Calculated properties

monoclinic La4CoAu (C2/c); r²SCAN (remark: elastically unstable); stiffness matrix element C46 6.9 GPa
monoclinic NH4HCO2 (11-1) (Pc); r2SCAN+rVV10; surface energy per unit area 0.27 J/m2
orthorhombic Rb4ClF3 (Cmmm); r2SCAN+rVV10; ΔE_hull 52 meV per atom; crystal binding energy relative to isolated atoms 3.62 eV atom⁻¹; crystal density 3.60 g/cm3
MgF2(100)/hexagonal MoTe2(0001) junction; r2SCAN+rVV10; work of interfacial separation 0.244 J/m2; minimum atom–atom distance between film and substrate 3.30 Å; interface dipole 0.318 eV
tetragonal Sr2Ir3InSn4 (P-4m2); r²SCAN; N(E_F) with SOC 0.59 per eV per atom
Sc2Ni3IrSi4 (P-4m2); r²SCAN; avg. Im ε_inter for λ from 800 to 2500 nm 24
diamond (C), complex of Mg on a lattice site and Ge on a lattice site; HSE; trap level E_t − E_v (+/0) 0.47 eV; trap depth E_c − E_t (+/0) 4.83 eV; trap level E_t − E_v (0/−) 4.53 eV; trap depth E_c − E_t (0/−) 0.77 eV; trap level E_t − E_v (−/2−) 4.88 eV; trap depth E_c − E_t (−/2−) 0.42 eV
orthorhombic HfTe5 (Cmcm), +3% strain along [001], no Poisson relaxation; r2SCAN+D3(BJ); average nearest-neighbour interatomic distance 2.887 Å; min. Te–1NN distance 2.752 Å; longest center-to-vertex distance in the Te coordination polyhedron 3.702 Å